Simulation summary

Li2La2CS2 in R-3m; PBE; unit cell volume (hexagonal axes, Z = 3) 423.4 Å³
SbVO4 in P21/c; PBEsol (remark: not the ground state); unit cell volume (Z = 2) 132.3 Å³; volume per atom 11.02 Å³
LiPd7 in Fm-3m; PBE; unit cell volume (Z = 4) 479.6 Å³
Zr2P2O in C2/m; HISS+SOC; unit cell volume (Z = 4) 375.7 Å³
Sc2Fe9Ga4Si2 in R-3m; r2SCAN; unit cell volume (hexagonal axes) 685.4 Å³; number of formula units Z 3; volume per atom 13.44 Å³
CuCo2Ni in Pmm2; PET-OMat-S (machine-learned potential); unit cell volume 44.27 Å³; number of formula units Z 1
HfGe3 in Cmcm; LDA; unit cell volume 275.5 Å³; number of atoms in the cell 16
Sr2Ag2Al in Immm; PBEsol; unit cell volume (Z = 2) 262.0 Å³
GeS2 in P6222; PET-OMat-S (machine-learned potential); unit cell volume (Z = 3) 271.7 Å³; volume per atom 30.19 Å³
Sr3Pb5TeBr14 in P21/m; HSE06+D3; unit cell volume (Z = 2) 1363 Å³
Sc2Rh4Zn2B in I4/mmm; r2SCAN; unit cell volume 255.1 Å³; number of formula units Z 2
PbMg7S6Se2 in P3m1; HSE06; unit cell volume 397.7 Å³; number of formula units Z 1
Ca2UP2O10 in C2/m; PBEsol+U; unit cell volume (Z = 2) 384.9 Å³; volume per atom 12.83 Å³
Sr3Y2Si3 in Pc; r2SCAN; unit cell volume 2442 Å³; number of formula units Z 10; volume per atom 30.52 Å³
HfZrSe4 in P2/m; rev-vdW-DF2; unit cell volume 149.9 Å³; number of formula units Z 1
KV2Br6 in P-31m; PBEsol; unit cell volume 274.4 Å³; number of formula units Z 1
Ir4BiSb3P4 in P1; PBEsol; unit cell volume (12 atoms) 224.1 Å³
Fe5Al3 in P4/mbm; r2SCAN; unit cell volume (Z = 2) 205.3 Å³; volume per atom 12.83 Å³
Y4IrSe2S in Imma; r2SCAN; unit cell volume 761.0 Å³; number of formula units Z 4; volume per atom 23.78 Å³
TaRuPt2 in P4/mmm; r2SCAN; unit cell volume (4 atoms) 60.44 Å³; volume per atom 15.11 Å³
Fe3Ni7 in C2/m; r2SCAN; unit cell volume (Z = 2) 218.8 Å³
Pb3SnSe4 in Cmmm; PBEsol; unit cell volume (Z = 2) 445.7 Å³
TiIrRhCu in Pmmm; LDA; unit cell volume 52.42 Å³; number of atoms in the cell 4
Al2HfO5 in Cmcm; r2SCAN; unit cell volume 353.3 Å³; number of formula units Z 4